Simulation summary

Ge1 Rh2 Y1 (space group I4/mmm) / DFT-r2SCAN / cell volume (8 atoms): 132.2 Å³